Simulation summary

## pyrochlore Lu2Ge2O7
MACE-MPA-0 (machine-learned potential) results
unit-cell volume: 967.9 Å³
number of formula units Z: 8

## ReB2-type RuB2 (space group P63/mmc)
r2SCAN+SOC results
unit-cell volume (Z = 2): 53.20 Å³
volume per atom: 8.866 Å³

## Bi3NbMoO8Cl4 (space group P21/m, #11)
r2SCAN+rVV10 results
unit-cell volume: 581.1 Å³
number of formula units Z: 2
volume per atom: 17.09 Å³

## CaAgSF (space group R-3m, #166)
r2SCAN+rVV10 results
unit-cell volume (hexagonal axes, Z = 6): 427.9 Å³

## MnFe6Pt (space group P4/mmm)
DFT-PBEsol results
unit-cell volume: 93.69 Å³
number of atoms in the cell: 8

## GdCu4Al (space group Cmmm)
DFT-r2SCAN results
unit-cell volume (Z = 2): 182.9 Å³

## NaBC2O6 (space group C2, #5)
DFT-r2SCAN results
unit-cell volume: 232.8 Å³
number of atoms in the cell: 20

## PtHg4 intermetallic (space group Im-3m, #229)
RPBE results
unit-cell volume (Z = 2): 270.2 Å³

## ordered InP0.25As0.75 (space group Amm2, #38)
GFN1-xTB (tight binding) results
unit-cell volume (16 atoms): 442.4 Å³

## Ge4SSe2Te (space group I-42m, #121)
PET-OMat-S (machine-learned potential) results
remark: doubtful: it relaxed to a cell whose proportions differ from the given one's by over 8%
unit-cell volume (16 atoms): 487.3 Å³

## C12H14N2O (space group P21, #4)
r2SCAN+rVV10 results
unit-cell volume: 520.8 Å³
number of atoms in the cell: 58

## Ga3Al2As4Sb (space group C2, #5)
DFT-r2SCAN results
unit-cell volume (20 atoms): 480.3 Å³

## MgGe3O4 (space group P21/m, #11)
SevenNet-l3i5 (machine-learned potential) results
unit-cell volume: 216.6 Å³
number of formula units Z: 2

## barium tin germanide (BaSn3Ge) (space group Cm, #8)
DFT-r2SCAN results
unit-cell volume (Z = 2): 306.1 Å³
volume per atom: 30.61 Å³

## Cr6SnP (space group Pm-3)
HSEsol results
unit-cell volume (Z = 1): 95.82 Å³

## Cd4SSeTe2 (space group R3m, #160)
MACE-MPA-0 (machine-learned potential) results
unit-cell volume (hexagonal axes): 779.3 Å³
number of formula units Z: 3

## rubidium lead chloride (Rb2PbCl6) (space group Fm-3m, #225)
DFT-r2SCAN results
unit-cell volume (36 atoms): 1090 Å³

## titanium chromium nitride (Ti3CrN4) (space group R-3m, #166)
PET-OMat-S (machine-learned potential) results
unit-cell volume (hexagonal axes, Z = 3): 225.3 Å³
volume per atom: 9.389 Å³

## Hf4SbN4Br2 (space group R-3m, #166)
r2SCAN+rVV10 results
unit-cell volume (hexagonal axes): 573.2 Å³
number of atoms in the cell: 33

## magnesium yttrium selenide (MgY2Se4) (space group Ama2, #40)
DFT-PBEsol results
remark: doubtful
unit-cell volume (Z = 4): 891.6 Å³

## WInO4 (space group P-3m1)
DFT-HSE06 results
unit-cell volume: 227.8 Å³
number of atoms in the cell: 12

## In2O2Te (space group I4/mmm, #139)
DFT-PBE results
unit-cell volume (Z = 2): 183.2 Å³

## Cd2Zn8TeS5Se4 (space group Pm, #6)
DFT (LDA) results
unit-cell volume (20 atoms): 433.8 Å³

## tetragonal BaPbO3 (space group I4/mcm)
DFT-PBEsol results
unit-cell volume (Z = 4): 312.7 Å³
volume per atom: 15.63 Å³

## molybdenum tungsten nitride (MoWN) (space group Pmmn, #59)
DFT (LDA) results
unit-cell volume: 70.09 Å³
number of atoms in the cell: 6

## LiTlMoO4 (space group R3)
DFT-r2SCAN results
unit-cell volume (hexagonal axes, Z = 3): 382.0 Å³
volume per atom: 18.19 Å³

## Zr6Ni7Be16 (space group Fm-3m)
DFT-r2SCAN results
unit-cell volume (116 atoms): 1327 Å³

## FeTeS (space group P2/m, #10)
DFT-r2SCAN results
unit-cell volume: 107.4 Å³
number of atoms in the cell: 6

## calcium lead oxide (CaPb2O5) (space group C2/c, #15)
DFT-r2SCAN results
unit-cell volume: 495.6 Å³
number of formula units Z: 4

## LiTaO3 (space group R-3c)
DFT-r2SCAN results
unit-cell volume (hexagonal axes): 318.2 Å³
number of atoms in the cell: 30

## CaIn2Pb intermetallic (space group P4/mmm, #123)
DFT-r2SCAN results
unit-cell volume: 108.4 Å³
number of formula units Z: 1
volume per atom: 27.11 Å³

## LiRuNiGa (space group F-43m)
SevenNet-l3i5 (machine-learned potential) results
unit-cell volume (Z = 4): 201.7 Å³